Calculated properties

Formula	Symmetry	System	Method	Remark	Maximum zone-center phonon frequency (no LO-TO splitting) [cm⁻¹]
cubic ordered Mg$_{0.25}$Cd$_{0.75}$S	P$\bar{4}$3m	-	HSEsol	without LO-TO splitting	335
YTi2Ir2	I4/mmm	-	PET-OMat-S (machine-learned potential)	without LO-TO splitting	297
tetragonal intermetallic FrMnBi	P4/nmm	-	GGA-PBEsol	without LO-TO splitting	169
SmCoGe2	Cmcm	-	r2SCAN meta-GGA	without LO-TO splitting	310
tetragonal intermetallic Mg$_2$AuCu	P4/mmm	-	GGA-PBEsol	without LO-TO splitting	288
monoclinic ordered Al$_{0.4}$In$_{0.2}$Ga$_{0.4}$As	Cm	-	r2SCAN meta-GGA	without LO-TO splitting	361
tetragonal ordered TaTiGe$_{0.5}$Si$_{0.5}$	P4mm	[110]–[001] shear strain: +0.75%	r2SCAN meta-GGA	without LO-TO splitting	420
orthorhombic AlGa$_3$NAs$_3$	Pmm2	-	GGA-PBEsol	without LO-TO splitting	434
BiAlCrO6	P42nm	-	r2SCAN meta-GGA	without LO-TO splitting	752
PtAg3	Pm-3m	+1% uniaxial strain along [001]	r2SCAN meta-GGA	without LO-TO splitting	176
monoclinic cesium lithium indium iodide (Cs$_2$LiInI$_4$)	P2/m	-	r2SCAN meta-GGA	without LO-TO splitting	135
BaCo(SeO4)2	R-3	-	r²SCAN+U	without LO-TO splitting	885
BaB2Te2S6	P-1	-	r²SCAN+rVV10	has imaginary modes; without LO-TO splitting	973
TaCoGe	P4/nmm	+0.75% uniaxial strain along [001]	r2SCAN meta-GGA	without LO-TO splitting	324
tetragonal ordered AgI$_{0.75}$Br$_{0.25}$	I$\bar{4}$2m	-	GFN1-xTB (tight binding)	without LO-TO splitting	152
orthorhombic beryllium carbide (Be$_2$C$_3$)	Pnnm	uniaxial [010] strain of +2.4%	r2SCAN meta-GGA	without LO-TO splitting	1865